DFT results

PET-OMat-S (machine-learned potential) predicts that L12 Pt3Ag (Pm-3m) (+1.6% uniaxial strain along [001], other dimensions held) has a lowest optical-branch frequency at the BZ center (negative for an imaginary mode) of 104.4 cm^-1.
r2SCAN+U predicts that SnMnSb2O8 (Cmmm) (temperature: 600 K) has a lattice thermal conductivity κL in the a direction of 13 W m-1 K-1, a b-axis lattice thermal conductivity of 7.4 W m-1 K-1 and a lattice thermal conductivity κl in the c direction of 14 W m-1 K-1.
r²SCAN predicts that InSrF5 (C2/c) has a modulus of rigidity of 40 GPa and a modulus of elasticity in tension of 104 GPa.
HSE06 gives Li2SrThSe4 (P2/m) a calculated min. direct gap of 2.35 eV, a calculated E_gap with SO coupling of 2.30 eV and a calculated smallest same-k valence-to-conduction gap with SOC of 2.30 eV.
r²SCAN gives Mg2Au2In (P4/mbm) an ε2 at 0.5 eV excluding the intraband (Drude) term of 122, an ε2 at 0.75 eV excluding the intraband (Drude) term of 87, an ε2 at 1 eV excluding the intraband (Drude) term of 78, an ε2 at 1.25 eV excluding the intraband (Drude) term of 33, an ε2 at 1.5 eV excluding the intraband (Drude) term of 20 and an ε2 at 2 eV excluding the intraband (Drude) term of 12.
r2SCAN+U+rVV10 gives copper metasilicate (P-62m) a modulus of rigidity of 36 GPa and a modulus of elasticity in tension of 93 GPa.
r²SCAN gives Nb2V4InSn (P4/mmm) a density ρ of 7.71 g/cm³, a ΔE vs. competing phases of 22 meV atom⁻¹, an E_coh per atom of 4.79 eV atom⁻¹ and a DOS at EF of 0.75 per eV per atom.
r²SCAN gives CuNi6Ta (P-6m2) a L* of 81, an a* of 3, a b* of 1 and a CIE 1976 a,b chroma of 3.
r2SCAN shifted to the HSE06 gap gives CdRbAsF6 (P312) a real part of the refractive index at 589 nm with the electric field perpendicular to c of 1.57 and a refractive index along the c axis at 589 nm of 1.53.
r²SCAN gives Al11O15N (P1) a second-order elastic constant C11 of 415 GPa, a second-order elastic constant C12 of 67.9 GPa, a second-order elastic constant C13 of 170 GPa, a second-order elastic constant C22 of 445 GPa, a second-order elastic constant C23 of 163 GPa and a second-order elastic constant C33 of 321 GPa.
r²SCAN gives Al4Ir5Mg (P4/mmm) an electric field gradient Vzz at Mg of 0.28 ×10²¹ V/m², a quadrupole asymmetry parameter for magnesium of 0.00, a size of the Mg NMR quadrupolar coupling CQ of 1.33 MHz and a max. NQR freq. (Mg) of 0.398 MHz.
r²SCAN predicts that ordered Ba0.75Sr0.25In (P4/mmm) has a compression modulus of 24 GPa.
r²SCAN gives Tc2P3 (C2/m) a L* of 72, an a* of 0.00, a b* of 1 and a CIE 1976 a,b chroma of 1.
r²SCAN predicts that WO5Te (Cc) has an ε(0) of 19.
PET-MAD-S 1.6 (machine-learned potential) gives K2GaF5 (P4/mmm) an arithmetic mean of the Voigt and Reuss shear moduli of 13.63 GPa, a Hill-averaged Young's modulus of 35.28 GPa, an elastic tensor component C11 of 46.75 GPa, an elastic tensor component C12 of 4.26 GPa, an elastic tensor component C13 of 16.77 GPa and an elastic tensor component C33 of 122.0 GPa.
r²SCAN predicts that AgY2Se (Cmcm) has a product of resistivity and electron mean free path along the least favourable axis of 50.3 ×10⁻¹⁶ Ω m².
r²SCAN gives PuBaF5 (P4/mmm) a convex hull distance ΔE_hull of 8 meV atom⁻¹, an E_coh per atom of 5.56 eV atom⁻¹, a density ρ of 7.49 g/cm³ and a formation energy per atom including spin-orbit coupling of -4.148 eV atom⁻¹.
r2SCAN with HSE06 band edges gives a Zr substitutional on Sc (Zr_Sc) in ordered Sc0.125Al0.875N (Cm) (remark: further charges may be stable) a number of singly occupied orbitals in the +1 charge state of 0.00 and a number of singly occupied orbitals in the 0 charge state of 1.
N12-SX gives YZr3N4 (Pm-3m) a D(E) averaged from about 0.2 eV below to about 0.2 eV above EF of 0.216 states/eV per atom.
r²SCAN predicts that a NiSi contact on Si (110) has an interfacial energy per unit area (γ_int) of 1.32 J/m^2.
r²SCAN predicts that AlRhRuTi (F-43m) has a linear pressure coefficient of Eg of 2.9 meV/GPa, a calculated change in band gap per unit volumetric strain of -0.65 eV, a calculated logarithmic volume derivative of the minimum direct bandgap of -0.85 eV and a bulk modulus −V(∂P/∂V) of 226 GPa.
r²SCAN gives IrNiY2 (P21/m) (remark: metallic, and in good metals electrons carry most of the heat) a K/μ of 2.73, a longitudinal wave velocity of 4.06 km/s, a sound velocity vT (shear mode) of 2.02 km/s, an average acoustic velocity of 2.26 km/s, a T_Debye of 245 K and an amorphous limit of the lattice thermal conductivity of 0.59 W m-1 K-1.
GGA-PBEsol predicts that CdMn2SnO6 (R3) has a lowest optical-branch frequency at the BZ center (negative for an imaginary mode) of 111.9 cm^-1.
r²SCAN gives ordered In0.0625Ga1.9375O3 (111) (P1) a specific surface energy of 1.4 J/m^2.